First-principles data

Formula  Space group  Method  Result
Li2MgIn  Fm-3m  r²SCAN  volume of the conventional unit cell 297.4 Å³; number of formula units Z 4
TbNi4Si  Cmmm  r²SCAN  volume of the conventional unit cell 159.5 Å³; number of formula units Z 2; volume per atom 13.29 Å³
La3TeS2  P-3m1  HSE  volume of the conventional unit cell 166.7 Å³; number of atoms in the cell 6
MgZn2N2  P-3m1  PET-OMAD-S (machine-learned potential)  volume of the conventional unit cell (Z = 1) 53.90 Å³
CdPbAsSb  Cm  GGA-PBEsol  volume of the conventional unit cell (8 atoms) 257.2 Å³; volume per atom 32.15 Å³
HfZr3O8  Amm2  GGA-PBEsol  volume of the conventional unit cell 264.5 Å³; number of formula units Z 2
Ta5Ru  C2/m  GGA-PBEsol  volume of the conventional unit cell 201.6 Å³; number of atoms in the cell 12
WAlO4  Cmmm  r²SCAN-L  volume of the conventional unit cell 119.8 Å³; number of formula units Z 2
YPtZnAl2  I4mm  r²SCAN+SOC  volume of the conventional unit cell 184.2 Å³; number of formula units Z 2
hexagonal U3O8  -  r²SCAN+rVV10  volume of the conventional unit cell 164.6 Å³; number of atoms in the cell 11
RbO  Cmce  GGA-PBEsol  volume of the conventional unit cell 345.6 Å³; number of atoms in the cell 16; volume per atom 21.60 Å³
AgCuS  Pnma  PET-OMat-S (machine-learned potential)  volume of the conventional unit cell 218.5 Å³; number of formula units Z 4; volume per atom 18.21 Å³
Ga5PAs2Sb2  Cm  DFT-LDA  volume of the conventional unit cell 475.2 Å³; number of atoms in the cell 20
Si2GeSn  Cm  HSE  volume of the conventional unit cell (8 atoms) 153.7 Å³
NaCl-type AmSb  -  r²SCAN+rVV10  volume of the conventional unit cell 255.0 Å³; number of atoms in the cell 8; volume per atom 31.87 Å³
Ti7NbS8  P-6m2  r²SCAN  volume of the conventional unit cell 239.3 Å³; number of atoms in the cell 16; volume per atom 14.95 Å³
Ca11Mn2N10  Cm  r²SCAN  volume of the conventional unit cell 808.7 Å³; number of formula units Z 2; volume per atom 17.58 Å³
Rb2NaCdF6  Fm-3m  optPBE-vdW  volume of the conventional unit cell (Z = 4) 693.4 Å³
NbWS3Te  P3m1  PBE+D3(BJ)  volume of the conventional unit cell 114.9 Å³; number of atoms in the cell 6
HfTeS4  C2/m  rVV10  volume of the conventional unit cell (12 atoms) 289.0 Å³; volume per atom 24.08 Å³
W2SeTe3  P3m1  rev-vdW-DF2  volume of the conventional unit cell (6 atoms) 145.0 Å³; volume per atom 24.16 Å³
AgInCuSn  Pm  GGA-PBEsol  volume of the conventional unit cell 152.8 Å³; number of atoms in the cell 8
B20 RuGe  -  r²SCAN  volume of the conventional unit cell 114.4 Å³; number of formula units Z 4
TiCuPtAl  F-43m  r²SCAN  volume of the conventional unit cell 228.4 Å³; number of formula units Z 4